Calculated properties

When tetragonal Hf3Pd2 intermetallic [I4/mmm] (spin-unpolarized) is calculated with r2SCAN, the mean atomic volume is 19 Å3/atom.

We ran r2SCAN+rVV10 on ZrBeSi [P63/mmc] and found that its magnetization M is 0.0 μ_B/atom.

When monoclinic Ti2CsICl4 [C2/m] is calculated with r2SCAN linear response, Monte Carlo, the antiferromagnetic ordering temperature T_N from linear-response exchange parameters is 124 K.

When the (001) surface of zabuyelite (Li2CO3) (11.5 Å slab) is calculated with PBEsol, the surface electron affinity is 0.8 eV.